## ZrSeS on HfSeS
HSE06 with r²SCAN's spin-orbit shift results
theoretical Eg(bottom layer): 1.41 eV
theoretical Eg(top layer): 1.38 eV

## lanthanum oxybromide/In2Se3-down heterobilayer
HSE06 with r²SCAN's spin-orbit shift results
theoretical Eg(bottom layer): 1.50 eV
theoretical Eg(top layer): 5.54 eV

## HfSeS/tungsten sulfoselenide heterobilayer
HSE06 with r²SCAN's spin-orbit shift results
theoretical Eg(bottom layer): 1.904 eV
theoretical Eg(top layer): 1.411 eV